Calculated properties

Formula & Symmetry & Case & Method & Remark & Result \\
\hline
TiRh3 & P63/mmc & - & r2SCAN & - & phonon-limited in-plane resistivity ρ$_{ab}$ at 300 K 21.54 micro-ohm cm; c-axis ρ$_{e}$-ph at 300 K 14.69 micro-ohm cm; total EPC strength λ 0.487; electron mean free path at 300 K 5.968 nm \\
Zn5AuCu2 & I4/mmm & on the lattice of Pd5AuCu2 & PBEsol & doubtful & phonon-limited in-plane resistivity ρ$_{ab}$ at 300 K 6.548 micro-ohm cm; total EPC strength λ 0.406; electron mean free path at 300 K 14.00 nm \\
Al$_{8}$La$_{3}$Ca & P3m1, No. 156 & - & r2SCAN & - & phonon-limited in-plane resistivity ρ$_{ab}$ at 300 K 67.82 micro-ohm cm; c-axis ρ$_{e}$-ph at 300 K 64.26 micro-ohm cm; total EPC strength λ 0.531; electron mean free path at 300 K 3.943 nm \\